Calculated properties

With r²SCAN, we obtain for Ba2CmIrO6 (Fm-3m, #225) a net moment of 5 μB per formula unit, a magnetisation of 0.39 T and a spin polarisation at Fermi level of 100 %.